When CuH10C10P2O2I [No. 5] is calculated with r2SCAN+rVV10, the Pugh's ductility index (B/G) is 2.64, the speed of longitudinal sound waves is 2.89 km s⁻¹, the transverse sound velocity is 1.45 km s⁻¹, the v_m is 1.63 km s⁻¹, the Debye temperature is 211 K and the amorphous limit of the lattice thermal conductivity is 0.61 W m⁻¹ K⁻¹.
When MnCr2F8 (manganese chromium fluoride) [No. 121] is calculated with r2SCAN+U, the Pugh's ductility index (B/G) is 2.84, the speed of longitudinal sound waves is 6.28 km s⁻¹, the transverse sound velocity is 3.08 km s⁻¹, the v_m is 3.45 km s⁻¹, the Debye temperature is 460 K and the amorphous limit of the lattice thermal conductivity is 1.4 W m⁻¹ K⁻¹.
When Pt2Ge5 (platinum germanide) [No. 15] is calculated with r2SCAN (remark: metallic, and in good metals electrons carry most of the heat), the Pugh's ductility index (B/G) is 2.26, the speed of longitudinal sound waves is 4.42 km s⁻¹, the transverse sound velocity is 2.33 km s⁻¹, the v_m is 2.60 km s⁻¹, the Debye temperature is 297 K and the amorphous limit of the lattice thermal conductivity is 0.74 W m⁻¹ K⁻¹.
We ran r2SCAN on Sc6AsP3S2 [No. 12] (remark: metallic, and in good metals electrons carry most of the heat) and found that its Pugh's ductility index (B/G) is 1.42, its speed of longitudinal sound waves is 7.27 km s⁻¹, its transverse sound velocity is 4.38 km s⁻¹, its v_m is 4.84 km s⁻¹, its Debye temperature is 543 K and its amorphous limit of the lattice thermal conductivity is 1.3 W m⁻¹ K⁻¹.